First-principles data

When free holes in BiGaCl4 (C2/c) is calculated with HSE06 with spin–orbit coupling, the thermopower S with 1e+18 carriers/cm³ at 900 K is 771 μV/K, the thermopower S with 1e+19 carriers/cm³ at 900 K is 572 μV/K, the thermopower S with 1e+20 carriers/cm³ at 900 K is 374 μV/K and the thermopower S with 1e+21 carriers/cm³ at 900 K is 173 μV/K.
We ran vdW-DF-C09 on Ti4Ru2NiAl9 (P4mm) and found that its near-Fermi-level density of states (DOS, window half-width ≈ 0.4 eV) is 0.695 states/eV per atom.
When SrAs2Se4 (P1) is calculated with DFT-PBEsol, the E_f is -0.6 eV per atom.
When Ta5Mo4Fe (P4/mmm) is calculated with DFT-r2SCAN, the shear modulus is 81.6 GPa, the modulus of elasticity is 219 GPa, the Poisson coefficient is 0.34, the ρ is 13.7 g cm⁻³, the bulk modulus B is 232 GPa and the universal elastic anisotropy index is 0.47.
We ran OFR2 on Ti5Ta (P-1) and found that its volume is 17 Å³ per atom.
When LiAgTcCl6 (P-31c) is calculated with r2SCAN shifted to the HSE06 gap, the calculated absorption edge offset above Eg is 0.16 eV, the absorption threshold for vertical transitions at α = 10 μm⁻¹ is 2.92 eV, the 589 nm absorption coefficient due to k-conserving transitions is 0.00 per μm and the ideal solar cell efficiency for a 0.5 μm thick absorber with direct absorption only is 7.7 %.
When InZrBr5 (C2/c) is calculated with r2SCAN+rVV10, the nearest-neighbour bond length d(Zr–Br) is 2.56 Å and the nearest-neighbour bond length d(In–Br) is 3.19 Å.
When MnIr8 (I4/mmm) is calculated with DFT-r2SCAN, the bulk modulus is 331 GPa.
When TaSeBr (C2/m) is calculated with r2SCAN+rVV10, the width of the energy range where the principal components of Re ε differ in sign is 0.58 eV and the interband ε2 averaged over 800–2500 nm is 7.8.
We ran r2SCAN+rVV10 on Zn(N3)2 (P21/c) and found that its ⟨V_Bader⟩(Zn) is 10.8 Å³ and its ⟨V_Bader⟩(N) is 13.7 Å³.
We ran r2SCAN+rVV10 on ordered Cd0.2Zn0.8Te (P3m1) and found that its vibrational Helmholtz energy A_vib at 50 K is 21 meV per atom, its vibrational Helmholtz energy A_vib at 100 K is 14 meV per atom, its vibrational Helmholtz energy A_vib at 200 K is -13 meV per atom, its vibrational Helmholtz energy A_vib at 298 K is -52 meV per atom, its vibrational Helmholtz energy A_vib at 600 K is -215 meV per atom and its vibrational Helmholtz energy A_vib at 1000 K is -491 meV per atom.
When Nb2V3Pt (Cmmm) is calculated with SevenNet-l3i5 (machine-learned potential) (remark: without LO-TO splitting), the top zone-centre optical mode is 203 cm⁻¹.
When the (100) surface of CaGeN2 (I-42d) (ending in N over half a plane of N and Ca2Ge2) is calculated with DFT-r2SCAN, the ESS − EV (filled surface states) is 1.39 eV, the lowest empty surface level below the bottom of the conduction band is 1.75 eV and the mean in-plane tensile surface stress is 0.5 N/m.
When holes in AgSb(SO4)2 (R-3) is calculated with r2SCAN with spin–orbit coupling, the thermopower S with 1e+18 carriers/cm³ at 600 K is 826 μV/K, the thermopower S with 1e+19 carriers/cm³ at 600 K is 627 μV/K, the thermopower S with 1e+20 carriers/cm³ at 600 K is 428 μV/K and the thermopower S with 1e+21 carriers/cm³ at 600 K is 226 μV/K.
When Ca2Au3Ga6 (P-62m) is calculated with DFT-r2SCAN, the bulk modulus is 75 GPa.
When Mg3MoPd12 (P4/mmm) is calculated with DFT-r2SCAN, the calculated band gap Eg is 0.0 eV.
We ran DFT-HSE06 on the (100) Sr2LaCu2GaO7 surface (Ima2) (terminated by a half-occupied layer of La, with 2 O beneath, from the bulk band edges) (remark: The ionisation energy lies outside the usual range, so it may be wrong) and found that its E_vac − E_CBM is -0.6 eV.
We ran r2SCAN+rVV10 on NbNiTe5 (2L) (remark: this method failed a lab check: work of separation) and found that its work of adhesion (Wad) is 0.359 J/m².
When RbCd3V3O11 (P21/c) is calculated with DFT-r2SCAN, the Rb 4p electron count per atom (filled states) is 6.0, the rubidium 4p band centre (filled states only, valence band top at zero) is -8.21 eV, the Cd 4d electron count per atom (filled states) is 9.9, the cadmium 4d band centre (filled states only, valence band top at zero) is -6.11 eV, the V 3d electron count per atom (filled states) is 3.0 and the vanadium 3d band centre (filled states only, valence band top at zero) is -2.95 eV.
We ran HSE06+D3 on CAl4Cl6O (R3m) (at 1 GPa) and found that its calculated band gap Eg is 3.3 eV.
We ran DFT-r2SCAN on MnCoAl2 (P4/mmm) and found that its magnetic moment per atom is 0.6 μB/atom.
When BaSrZn2O2Se2 (P3m1) is calculated with DFT-r2SCAN, the calculated band gap Eg is 2.6 eV.
We ran r2SCAN+rVV10 on CsPuH2Br8 (P-1) and found that its nearest-neighbour bond length d(H–Br) is 1.44 Å, its nearest-neighbour bond length d(Pu–Br) is 2.66 Å and its nearest-neighbour bond length d(Cs–Br) is 3.79 Å.
When KLuIn2Br6 (R3) is calculated with DFT-PBEsol, the minimum optical phonon frequency ω_min at the Γ point (imaginary modes negative) is 34.35 cm⁻¹, the orientationally averaged electronic relative permittivity εr,∞ is 3.876, the mean long-wavelength refractive index is 1.969 and the birefringence (ne − no) is -0.052.
We ran DFT-r2SCAN on Ti8Ag4Al19Fe (I4/mmm) and found that its unit-cell parameter a is 8.014 Å and its lattice parameter c is 15.58 Å.
When Ni2IrGe (P4/mmm) is calculated with DFT-r2SCAN, the C11 is 356 GPa, the C12 is 201 GPa, the C13 is 166 GPa, the C33 is 354 GPa, the C44 is 132 GPa and the C66 is 112 GPa.
We ran r2SCAN with HSE06 band edges on a vacant magnesium site in wurtz-stannite Cu2MgSiS4 (remark: further charges may be stable) and found that its (-1/0) acceptor level above the valence band is 0.15 eV, its (-1/0) acceptor level below the conduction band is 2.91 eV, its (-2/-1) double acceptor level above the valence band is 0.51 eV and its (-2/-1) double acceptor level below the conduction band is 2.56 eV.
We ran r2SCAN+U on TlCoSbF6 (P3) and found that its volume is 17 Å³ per atom.
When F on O's site in Pd(NO3)2 (P21/c) (site 4e at 0.03 0.19 0.21) is calculated with r2SCAN+rVV10 with HSE06 band edges (remark: further charges may be stable), the (-1/0) acceptor level above the valence band is 2.01 eV and the (-1/0) acceptor level below the conduction band is 1.53 eV.
When Tl2SrFe3F12 (C2/m) is calculated with r2SCAN+U, the E_hull is 17 meV per atom, the ρ is 5.30 g cm⁻³ and the formation enthalpy with spin-orbit coupling is -2.727 eV per atom.
We ran r2SCAN+rVV10 with HSE06 band edges on F-43m GaN(110) on Fm-3m YN(100) and found that its barrier height for holes going from GaN to YN is -1.24 eV and its barrier height for electrons going from YN to GaN is 0.70 eV.
We ran r2SCAN with HSE06 band edges on fluorine at the oxygen position in Ruddlesden-Popper SrLa2Al2O7 (I4/mmm) (2b lattice site, (x, y, z) = (0, 0, 0.5), growth limit where this defect forms most easily) (remark: further charges may be stable) and found that its E_f(q = +1, EF = E_VBM) is -3.28 eV and its E_f(q = 0, EF = E_VBM) is 1.07 eV.